DFT results

- CoV (P4/nmm): r2SCAN density 7.595 g/cm³, mean distance to the nearest neighbour 2.440 Å, lattice constant a 2.890 Å, lattice constant c 5.752 Å, mean distance from the Co site to its 14 nearest neighbours 2.655 Å
- amorphous Al0.75Si0.25OxNy (N/(N+O) = 0.5): r2SCAN+rVV10 (remark: a learned potential made the glass; this method failed its lab check; its conductivities tend to be low) Allen-Feldman thermal conductivity (100 K) 0.540 W/(m K), Allen-Feldman thermal conductivity (150 K) 0.873 W/(m K), Allen-Feldman thermal conductivity (200 K) 1.13 W/(m K), Allen-Feldman thermal conductivity (250 K) 1.32 W/(m K), Allen-Feldman thermal conductivity (400 K) 1.64 W/(m K), Allen-Feldman thermal conductivity (500 K) 1.74 W/(m K)
- cubic Laves phase YPt2 (100)/tetragonal MgSiAs2 (101): r2SCAN+rVV10 (remark: this method failed a lab check: work of separation) work of separation 2.18 J/m²
- NaPSe4 (Ama2): r2SCAN+rVV10 shifted to the HSE06 gap refractive index at 589 nm (along a) 1.12, refractive index at 589 nm (along b) 3.41, refractive index at 589 nm (along c) 2.62
- Cl2F2Fr2Hg (I4/mmm): PET-MAD-S 1.6 (machine-learned potential) elastic constant C44 20.44 GPa, Poisson's ratio (Hill average) 0.255
- Br2CrFeO2 (Pmm2): r2SCAN+U+rVV10 formation energy -1.46 eV per atom
- Cs2GeO12W3 (C2): r2SCAN shifted to the HSE06 gap onset of direct absorption at 1 per μm 4.36 eV, calculated onset above band gap 0.21 eV, onset of direct absorption at 10 per μm 4.89 eV, direct absorption at 589 nm 0.00 per μm, efficiency of an ideal solar cell 0.5 μm thick by direct absorption 0.0 %
- rhombohedral AgBiSe2 (R-3m), V on Bi's site: r2SCAN with HSE06 band edges unpaired electrons (charge 0) 2, unpaired electrons (charge -1) 3
- Rb3CaMg2F9 (P-3m1): r2SCAN nearest neighbours (Mg–F) 2.00 Å, nearest neighbours (Ca–F) 2.23 Å, nearest neighbours (Rb–F) 2.93 Å
- Al3LiSc4 (R-3m): r2SCAN shear modulus 44 GPa, Young's modulus 109 GPa
- Bi16Ge16PdTe47 (P1): r2SCAN+rVV10 bulk modulus 23 GPa
- hexagonal Li2O2 (P63/mmc), (0001) surface, ending in half a plane of Li over O, from the bulk band edges: r2SCAN surface ionization energy 3.17 eV
- HfMnV (Imma): r2SCAN elastic constant (C44) 62.3 GPa, elastic constant (C55) 69.4 GPa, elastic constant (C66) 62.2 GPa
- AuRhSr2 (P21/m): r2SCAN interband ε2 (3 eV) 10, interband ε2 (5 eV) 3.3
- GaMnSc (Imma): r2SCAN (remark: With all its spins parallel, the crystal lies 35 meV per spin above this order in r2SCAN, which is far less than in the model. So its spins don't follow the model, and none of these values can be relied on) magnon bandwidth 178 meV
- Br2ErGeTb (P3m1): r2SCAN+rVV10 formation energy -1.68 eV per atom